Simulation summary

PET-OMAD-S (machine-learned potential) run on MgCd3Te3Se (R3m) finished: unit cell volume (hexagonal axes) = 776.2 Å³, number of formula units Z = 3
rev-vdW-DF2 run on Al4P3N (R3m) finished: cell volume (hexagonal axes, 24 atoms) = 434.2 Å³
revTPSS run on rock salt baria finished: unit cell volume = 174.0 Å³, number of atoms in the cell = 8
SevenNet-l3i5 (machine-learned potential) run on TaTi2C3 (P-6m2) finished: cell volume V = 131.9 Å³, number of atoms in the cell = 12
DFT (LDA) run on YSc2InN4 (I4/mmm) finished: unit-cell volume = 193.1 Å³, number of atoms in the cell = 16
r2SCAN+rVV10 run on scheelite hafnium germanate finished: unit cell volume (Z = 4) = 246.1 Å³
MACE-MPA-0 (machine-learned potential) run on Si3GeSn2 (Imm2) finished: conventional cell volume (Z = 2) = 304.7 Å³
PET-OMat-S (machine-learned potential) run on Sr2GaTaO6 (I4/m) finished: unit cell volume (Z = 2) = 253.5 Å³, volume per atom = 12.67 Å³
DFT (r2SCAN) run on Nb2Te3 (C2/m) finished: conventional cell volume (20 atoms) = 542.2 Å³, volume per atom = 27.11 Å³
r2SCANh run on Li2GeTeO6 (R3) finished: volume of the conventional unit cell (hexagonal axes) = 308.4 Å³, number of atoms in the cell = 30
DFT (r2SCAN) run on ReGe2 (C2/m) finished: volume of the unit cell (12 atoms) = 193.1 Å³
DFT (r2SCAN) run on LuTi2Ge (Cmcm) finished: unit cell volume (Z = 4) = 308.3 Å³, volume per atom = 19.27 Å³
MACE-MPA-0 (machine-learned potential) run on Sc2InP3 (P-6m2) finished: unit cell volume (Z = 1) = 119.2 Å³, volume per atom = 19.86 Å³
DFT (r2SCAN) run on V3W (Fm-3m) finished: cell volume V (16 atoms) = 224.2 Å³
DFT-PBE run on lanthanum hexaboride (Pm-3m) finished: volume of the conventional unit cell (Z = 1) = 71.75 Å³
r2SCAN+rVV10 run on ordered Sb2S1.5Se0.5Te (R3m) finished: unit-cell volume (hexagonal axes) = 820.6 Å³, number of atoms in the cell = 30, volume per atom = 27.35 Å³
DFT-PBEsol run on NiAg2CuO4 (P2/m) (remark: doubtful) finished: conventional cell volume = 90.99 Å³, number of atoms in the cell = 8, volume per atom = 11.37 Å³
DFT (r2SCAN) run on NaAcTi2O6 (Imm2) finished: unit-cell volume = 238.2 Å³, number of atoms in the cell = 20, volume per atom = 11.91 Å³
DFT (r2SCAN) run on In2V2O7 (C2/m) finished: unit cell volume (22 atoms) = 293.0 Å³
DFT (r2SCAN) run on ordered Ta0.5Nb0.5As0.25P1.75 (P1) finished: unit cell volume = 195.4 Å³, number of atoms in the cell = 12, volume per atom = 16.28 Å³
DFT-PBE run on hexagonal tungsten silicide (P6_222) finished: unit cell volume = 122.9 Å³, number of formula units Z = 3, volume per atom = 13.65 Å³
PET-OMat-S (machine-learned potential) run on VCuBr2F (P2/m) finished: cell volume V (Z = 1) = 107.5 Å³
r2SCANh run on Cr3O5 (C2/c) finished: unit cell volume = 311.7 Å³, number of formula units Z = 4, volume per atom = 9.740 Å³
DFT (r2SCAN) run on UCo2Si2 (I4/mmm) finished: unit cell volume (Z = 2) = 147.8 Å³